Computed values

Crystal	Method	Remark	Result
a-Ti0.8Mg0.2O1.8/4H-SiC insulator-semiconductor interface	r2SCAN with hybrid band edges	a learned potential made the glass; this method failed a lab check: barrier for electrons	CBO (barrier for electrons) -0.355 eV
Fm-3m Al(111) on P21/c As2Se3(010)	r2SCAN+rVV10 with HSE06 band edges	this method failed a lab check: a barrier's change between two metals on one substrate	Schottky barrier height for electrons 0.90 eV; Schottky barrier height for holes 1.07 eV
1L GaTe/As(0001)	r2SCAN+rVV10 with HSE06 band edges	this method failed a lab check: a barrier's change between two contacts, against spectra	Schottky barrier height for electrons 0.677 eV; Schottky barrier height for holes 1.445 eV
La(0001) (P6_3/mmc) on a CaZnF4(112) (I4_1/a) substrate	r2SCAN+rVV10 with HSE06 band edges	this method failed a lab check: a barrier's change between two metals on one substrate	Schottky barrier height for electrons 0.498 eV; Schottky barrier height for holes 7.33 eV
PdPb2/H-terminated diamond(001) contact	r2SCAN with HSE06 band edges	this method failed its lab check	Schottky barrier height for electrons 4.87 eV; Schottky barrier height for holes 0.43 eV
Zr3Au/O-terminated diamond(111) contact	r2SCAN with HSE06 band edges	this method failed its lab check	Schottky barrier height for electrons 4.02 eV; Schottky barrier height for holes 1.28 eV
Nb5N6(10-12) (P6_3/mcm) on a Ca2GeO4(100) (Pnma) substrate	r2SCAN+rVV10 with HSE06 band edges	this method failed a lab check: a barrier's change between two metals on one substrate	Schottky barrier height for electrons 0.46 eV; Schottky barrier height for holes 5.00 eV
P-62m TaN(11-20) on I-43m Ca4Al6O13(100)	r2SCAN+rVV10 with HSE06 band edges	this method failed a lab check: a barrier's change between two metals on one substrate	Schottky barrier height for electrons 3.16 eV; Schottky barrier height for holes 2.43 eV